Computed values

Compound & Space group & Case & Method & Remark & Result & observed \\
\hline
TiFe2Co2Au & Imm2 & +1% biaxial strain in the (001) plane & PBEsol+DMFT & - & largest paramagnetic-state d-shell local moment at long times 1.899 μ_B; max. d-shell μ_inst 2.394 μ_B & - \\
Rh2NiSn & Fm-3m & - & HSE12 & - & magnetic moment per atom 0.4 μB per atom & saturation moment per atom = 0.15 μB (L2_1 Heusler, 4.2 K, in 66 kOe field) \\
tetragonal ordered Ba0.8Sr0.2Zn & P4/mmm & - & r²SCAN & - & bare intraband plasma frequency ħω_p 4.31 eV; unscreened plasma energy (minimum over polarisation directions) 3.72 eV; energy of the lowest plasmon mode 8.61 eV; plasmonic quality factor −ε1/ε2 at 633 nm 0.39; solar absorptivity of the opaque material 34 %; T_vis of a 10 nm film 35 % & - \\
(0001)-oriented AlTa4C3 MAX phase surface & - & terminated by Al over Ta & r²SCAN & - & vacuum work function 4.4 eV & - \\
triclinic As2Te3O11 & P-1 & - & r2SCAN+rVV10 & - & average Bader volume of As 7.8 Å³; average Bader volume of Te 16.1 Å³; average Bader volume of O 15.1 Å³ & - \\
2-MnP4 & - & - & B3LYP & - & E_f -0.1 eV/atom & - \\
cubic Pd3Na4KF12 & Im-3 & - & HSE06 & - & computed energy gap for one spin direction 4.45 eV & - \\
tetragonal ordered Ge0.5Si2.5C & I-4 & - & r²SCAN & - & frequency of the highest optical mode at Γ in the computed cell 706.8 cm-1; excess enthalpy over a mechanical mixture of I-42m Ge3Si5 and I-42m C3Si5 55.15 meV per atom & - \\
orthorhombic NbTaHf2C4 & Pmm2 & - & HSE06 & - & volume per atom 12 Å³/atom & - \\
tetragonal GaTaY & P4/nmm & - & r²SCAN & - & Y 4d PDOS at EF (states/eV/Y atom) 0.32; Ta 5d PDOS at EF (states/eV/Ta atom) 0.51; Ga 4s PDOS at EF (states/eV/Ga atom) 0.006; Ga 4p PDOS at EF (states/eV/Ga atom) 0.19 & - \\
monoclinic Pt8Ru2Ni & C2/m & - & r²SCAN & - & logarithmic volume derivative of the magnetic moment 4.63; modulus of hydrostatic compression 260 GPa & - \\
tetragonal YSrSb & I4/mmm & - & r2SCAN+rVV10 & - & computed bandgap energy 0.0 eV & - \\
Pd3Au4Al4 & Immm & - & r²SCAN & - & average Bader volume of Pd 19.9 Å³; average Bader volume of Au 22.1 Å³; average Bader volume of Al 6.6 Å³ & - \\
tetragonal GaInCu2Ni2Ti2 & P-4m2 & - & r²SCAN & - & Ti 3d PDOS at EF (states/eV/Ti atom) 0.93; Ni 3d PDOS at EF (states/eV/Ni atom) 0.40; Cu 3d PDOS at EF (states/eV/Cu atom) 0.15; In 5s PDOS at EF (states/eV/In atom) 0.011; In 5p PDOS at EF (states/eV/In atom) 0.17; Ga 4s PDOS at EF (states/eV/Ga atom) 0.012 & - \\
tetragonal Bi2SnZn & I-42d & - & GGA-PBEsol & metallic, and in good metals electrons carry most of the heat; the lattice part leaves out scattering by electrons, so may be too high & lowest optical phonon frequency at Γ (imaginary shown as negative) 24.92 cm-1; mean phonon thermal conductivity κph at a temperature of 300 K 3.697 W/(m K); phonon thermal conductivity κph in the plane normal to c at 300 K 3.723 W/(m K); κL,c(300 K) 3.644 W/(m K); average lattice thermal conductivity of the isotopically pure crystal at 300 K 3.713 W/(m K) & - \\
tetragonal TiBaN2 & P4/nmm & - & r2SCAN+rVV10 & - & volume per atom 16 Å³/atom & - \\
tetragonal InSI & I41/a & - & HSE06 & - & static k value 6 & - \\
cubic Cr3B7O13I boracite & - & - & r2SCAN+U & - & frequency of the highest phonon mode 1262 cm-1; arithmetic mean of the phonon frequencies 606 cm-1; Debye temperature ΘD based on the mean phonon frequency ⟨ω⟩ 1163 K; maximum phonon gap 6 cm-1; vibrational energy at 0 K 112.8 meV per atom; gravimetric heat capacity at constant volume (298 K) 0.577 J g⁻¹ K⁻¹ & - \\
tetragonal TiZrSe & P4/nmm & - & r²SCAN & - & main component Vzz of the EFG tensor at Zr 1.43 ×10²¹ V/m²; (Vxx − Vyy)/Vzz at the Zr site 0.00; Zr quadrupolar coupling magnitude 6.08 MHz; frequency of the uppermost Zr NQR line 1.82 MHz; main component Vzz of the EFG tensor at Ti 1.20 ×10²¹ V/m²; (Vxx − Vyy)/Vzz at the Ti site 0.00 & - \\
La3Ni2Si3 & Cmcm & - & r²SCAN & - & density of states at the Fermi energy 0.50 per eV per atom & - \\
rhombohedral PdBi2CaO6 & R3 & - & r²SCAN & - & shortest Pd–O distance 1.97 Å; shortest Ca–O distance 2.22 Å; shortest Bi–O distance 2.32 Å & - \\
tetragonal ZnMg5O6 & P-4m2 & at 3 GPa & r²SCAN & - & unit cell dimension a 5.524 Å; unit-cell parameter c 5.515 Å; density 2.791 g/cm^3; average nearest-neighbor distance 1.948 Å; minimum distance from Zn to its nearest neighbors 1.971 Å; maximum first-shell bond length around zinc 1.971 Å & - \\
CaGe2O5 & P-1 & neutral Ca vacancy, Ca-rich & r²SCAN & - & energy of formation 10.5 eV & - \\
monoclinic IrMnGe2 & C2/m & - & r²SCAN & - & density 10.4 g/cm^3 & - \\
(100)-oriented triclinic Rb2Cu(H2P2O7)2·2H2O surface & P-1 & terminated by H (out of HO) over O (out of HO) and Rb & r²SCAN & - & tensile surface stress τ averaged over in-plane directions 0.0 N/m & - \\
monoclinic ordered Sn0.4Si0.6 & Cm & on the lattice of Ge2Si3 & vdW-DF-cx & - & density of states within about 0.2 eV of the Fermi energy 0.086 states/eV per atom & - \\
LiMn2O2(PO4)2 & P1 & - & r2SCAN+U & - & volume per atom 11 Å³/atom & - \\
Sn3Te4 & R-3m & - & r2SCAN+rVV10 & - & square root of the per-axis mean-square displacement (MSD) of Sn at 298 K 0.130 Å; square root of the per-axis mean-square displacement (MSD) of Te at 298 K 0.123 Å & - \\
triclinic VMnP2O8F2 & P-1 & - & HSE06 & - & computed largest energy gap near the Fermi level 2.235 eV; computed highest occupied to lowest unoccupied eigenvalue gap 2.235 eV; maximum spin magnetic moment on a single atom 3.496 μ_B & - \\
53.8In2O3–38.5SnO2–7.7GeO2 glass (mol%) & - & - & r2SCAN+rVV10 & a learned potential made the glass; this method failed its lab check; its conductivities tend to be low & thermal conductivity at 300 K from Allen-Feldman theory 0.759 W/(m K); thermal diffusivity D at T = 300 K 0.312 mm²/s & - \\
monoclinic RuPS & P21 & - & r2SCAN shifted to the HSE06 gap & - & n(589 nm) nearly ⊥ bc 4.24; n(589 nm) at 5° from c 4.44; refractive index nb at 589 nm 4.72 & - \\
(0001)-oriented hexagonal InY2B2 surface & P-6m2 & - & r²SCAN & - & surface energy 1.1 J m⁻² & - \\